First-principles data

DFT (r2SCAN) run on Er2AlSi2 (space group Immm, No. 71) finished: interband ε2 (0.5 eV) = 23, interband ε2 (0.75 eV) = 17, interband ε2 (1 eV) = 16, interband ε2 (1.25 eV) = 17, interband ε2 (1.5 eV) = 22, interband ε2 (2 eV) = 19